[r2SCAN] monoclinic AuSi4Sb2 in C2/m, No. 12, (001) in-plane biaxial strain of -1%: volume = 21.4 Å³/atom
[LDA] CH3N3O2Se in P-1, at 6 GPa: volume = 9.1 Å³/atom
[r2SCAN] NiCu2 in Pnma: volume = 11.0 Å³/atom
[HSE12s+SOC] tetragonal ZrTiCo2Cu2In2 in P-4m2, No. 115, (110) in-plane biaxial strain of +0.8%: volume = 15.8 Å³/atom